DFT results

Task: estimate the r²SCAN result for the (110) surface of KThPt4 (space group F-43m).
Answer: surface energy 1.03 J/m2